DFT results

1. ZrTi5Fe4Cu2 (I4/mmm): r²SCAN cell volume V 330.0 Å³, number of atoms in the cell 24, volume per atom 13.75 Å³
2. Ru2MoW (Pmm2): r²SCAN volume of the conventional unit cell 58.56 Å³, number of formula units Z 1
3. ZrTaS2Se2 (Pm): rev-vdW-DF2 volume of the unit cell 131.2 Å³, number of formula units Z 1
4. infinite-layer NiLaO2: r2SCAN+U unit cell volume (4 atoms) 53.00 Å³, volume per atom 13.25 Å³
5. Ti2Ge2SbTe (P4/nmm): r²SCAN volume of the conventional unit cell (12 atoms) 242.4 Å³, volume per atom 20.20 Å³
6. InZnIrBa (R3m): r²SCAN unit cell volume (hexagonal axes, Z = 3) 313.9 Å³
7. wurtzite gallium(III) phosphide (P63mc): GFN1-xTB (tight binding) cell volume V 90.16 Å³, number of atoms in the cell 4, volume per atom 22.54 Å³
8. BaSrPdAg (C2): HISS conventional cell volume 259.7 Å³, number of formula units Z 2
9. AlCu7La2 (P-4m2): r²SCAN cell volume 173.8 Å³, number of atoms in the cell 10
10. CdBrCl (R3m): HSE06+D3 cell volume (hexagonal axes) 238.0 Å³, number of formula units Z 3
11. Pd5La (P6/mmm): MACE-MPA-0 (machine-learned potential) volume of the conventional unit cell (Z = 1) 114.9 Å³
12. Lu3SbSe6 (Fdd2): r2SCAN+rVV10 cell volume V 2182 Å³, number of atoms in the cell 80, volume per atom 27.27 Å³
13. Sc2CoSi2 (C2/m): PBE cell volume V 323.0 Å³, number of atoms in the cell 20
14. RbMn2AsPo (I4mm): PBEsol unit cell volume (10 atoms) 259.9 Å³
15. MoTiSr2O6 (I4/m): r²SCAN (remark: doubtful) unit-cell volume (20 atoms) 246.0 Å³, volume per atom 12.30 Å³
16. Pb3V4O13 (R3m): PBE+U unit-cell volume (hexagonal axes) 806.4 Å³, number of formula units Z 3
17. Mn2V6Zr (C2/m): PET-OMat-S (machine-learned potential) cell volume (Z = 2) 246.8 Å³
18. Ta2LaCeS2 (P4mm): LDA conventional cell volume 135.3 Å³, number of formula units Z 1, volume per atom 22.54 Å³
19. Cu2Sc2S2TeSe (Cm): PBEsol cell volume V 319.6 Å³, number of formula units Z 2
20. Rh9Mn9C2 (P42/m): r²SCAN unit cell volume (40 atoms) 537.2 Å³
21. wurtzite-derived Mg2SbN3 (Cmc21): PET-OMat-S (machine-learned potential) volume of the conventional unit cell (24 atoms) 334.1 Å³
22. Pb2LiO2Cl (Cm): r2SCAN+rVV10 volume of the unit cell 249.8 Å³, number of formula units Z 2
23. SnGeO3 (R3m): PBEsol volume of the unit cell (hexagonal axes) 171.7 Å³, number of atoms in the cell 15, volume per atom 11.44 Å³
24. chromium(IV) oxide (Pa-3): HISS unit-cell volume (Z = 4) 106.5 Å³
25. SnAuYS3 (Cmcm): PBEsol cell volume V (Z = 4) 561.4 Å³, volume per atom 23.39 Å³
26. Cr4MoZr (F-43m): r²SCAN cell volume V (24 atoms) 338.6 Å³, volume per atom 14.11 Å³
27. ordered CaHf0.5Zr0.5Sb2 (P2/m): HSE06 conventional cell volume 224.1 Å³, number of atoms in the cell 8
28. Ir7Fe9 (Pm-3m): r²SCAN volume of the unit cell 214.7 Å³, number of atoms in the cell 16, volume per atom 13.42 Å³
29. antifluorite disodium oxide: RPBE cell volume (Z = 4) 184.6 Å³
30. RuMgAs (P4/nmm): MACE-MPA-0 (machine-learned potential) unit-cell volume 103.4 Å³, number of formula units Z 2
31. zirconium(IV) sulfide (P21/c): MACE-MPA-0+D3(BJ) (machine-learned potential) unit cell volume 231.9 Å³, number of atoms in the cell 12
32. GeSi2 (P2/m): HSE06 unit-cell volume (12 atoms) 251.5 Å³, volume per atom 20.96 Å³